DFT results

r2SCAN run on GaPd3Sc2 [P-3m1] finished: interband imaginary permittivity ε″ at 0.5 eV = 91, interband imaginary permittivity ε″ at 0.75 eV = 52, interband imaginary permittivity ε″ at 1 eV = 33, interband imaginary permittivity ε″ at 1.25 eV = 18, interband imaginary permittivity ε″ at 1.5 eV = 9.9, interband imaginary permittivity ε″ at 2 eV = 6.0
r2SCAN run on CuNi6Zr2 [C2/m] finished: interband imaginary permittivity ε″ at 0.5 eV = 101, interband imaginary permittivity ε″ at 0.75 eV = 69, interband imaginary permittivity ε″ at 1 eV = 53, interband imaginary permittivity ε″ at 1.25 eV = 45, interband imaginary permittivity ε″ at 1.5 eV = 36, interband imaginary permittivity ε″ at 2 eV = 22
r2SCAN run on ZrErSb [I4/mmm] finished: interband imaginary permittivity ε″ at 0.5 eV = 45, interband imaginary permittivity ε″ at 0.75 eV = 38, interband imaginary permittivity ε″ at 1 eV = 22, interband imaginary permittivity ε″ at 1.25 eV = 15, interband imaginary permittivity ε″ at 1.5 eV = 13, interband imaginary permittivity ε″ at 2 eV = 13
r2SCAN run on HfZrBi [Pnma] finished: interband imaginary permittivity ε″ at 0.5 eV = 55, interband imaginary permittivity ε″ at 0.75 eV = 42, interband imaginary permittivity ε″ at 1 eV = 27, interband imaginary permittivity ε″ at 1.25 eV = 24, interband imaginary permittivity ε″ at 1.5 eV = 22, interband imaginary permittivity ε″ at 2 eV = 20
r2SCAN run on Al4Ag2La [Cmmm] finished: interband imaginary permittivity ε″ at 3 eV = 14, interband imaginary permittivity ε″ at 5 eV = 4.8
r2SCAN run on AgCaAs [P-62m] finished: interband imaginary permittivity ε″ at 0.5 eV = 2.8, interband imaginary permittivity ε″ at 0.75 eV = 2.1, interband imaginary permittivity ε″ at 1 eV = 2.6, interband imaginary permittivity ε″ at 1.25 eV = 3.1, interband imaginary permittivity ε″ at 1.5 eV = 7.2, interband imaginary permittivity ε″ at 2 eV = 6.2
r2SCAN run on NiGa2 [I4/mmm] finished: interband imaginary permittivity ε″ at 0.5 eV = 43, interband imaginary permittivity ε″ at 0.75 eV = 29, interband imaginary permittivity ε″ at 1 eV = 12, interband imaginary permittivity ε″ at 1.25 eV = 13, interband imaginary permittivity ε″ at 1.5 eV = 15, interband imaginary permittivity ε″ at 2 eV = 17
r2SCAN run on HfVW [Imma] finished: interband imaginary permittivity ε″ at 0.5 eV = 70, interband imaginary permittivity ε″ at 0.75 eV = 54, interband imaginary permittivity ε″ at 1 eV = 40, interband imaginary permittivity ε″ at 1.25 eV = 35, interband imaginary permittivity ε″ at 1.5 eV = 27, interband imaginary permittivity ε″ at 2 eV = 34
r2SCAN run on Au4CuMg [C2/m] finished: interband imaginary permittivity ε″ at 0.5 eV = 78, interband imaginary permittivity ε″ at 0.75 eV = 31, interband imaginary permittivity ε″ at 1 eV = 19, interband imaginary permittivity ε″ at 1.25 eV = 18, interband imaginary permittivity ε″ at 1.5 eV = 11, interband imaginary permittivity ε″ at 2 eV = 7.2
r2SCAN+rVV10 run on ZnCuTe2 [R3m] finished: interband imaginary permittivity ε″ at 3 eV = 2.2, interband imaginary permittivity ε″ at 5 eV = 13
r2SCAN+rVV10 run on RhAuTe2 [R-3m] finished: interband imaginary permittivity ε″ at 0.5 eV = 0.08, interband imaginary permittivity ε″ at 0.75 eV = 0.00, interband imaginary permittivity ε″ at 1 eV = 0.68, interband imaginary permittivity ε″ at 1.25 eV = 7.0, interband imaginary permittivity ε″ at 1.5 eV = 14, interband imaginary permittivity ε″ at 2 eV = 14
r2SCAN run on Y2Pd2In3 [C2/m] finished: interband imaginary permittivity ε″ at 3 eV = 10, interband imaginary permittivity ε″ at 5 eV = 7.2